First-principles data

Within r2SCAN+rVV10, monoclinic PuBr3 [C2/m] is found to have a hole mass (along b) of 4.2 m_e, a hole mass (at 44° from a) of 12 m_e and a hole mass (at 44° from the normal to the ab plane) of 19 m_e.
Within r2SCAN with HSE06 band edges, a nitrogen atom occupying an oxygen lattice site in monoclinic Cs3Y(PO4)2 [P21] (site 2a at 0.48 0.8 0.21) is found to have a transition level above valence band (+1/0) of 1.42 eV, a transition level below conduction band (+1/0) of 4.84 eV, a transition level above valence band (0/-1) of 2.91 eV and a transition level below conduction band (0/-1) of 3.34 eV.
The (331) surface of Pt7Cu [Fm-3m] was studied in DFT (r2SCAN), where its surface energy equals 2.0 J/m².
hexagonal FeIrGa [P-62m] was studied in DFT (r2SCAN), where its net moment equals 1.1 μB per atom.